Calculated properties

TaAlSi (tantalum aluminum silicide) (space group Fdd2) was studied in LDA, where its volume of the conventional unit cell (24 atoms) equals 360.3 Å³.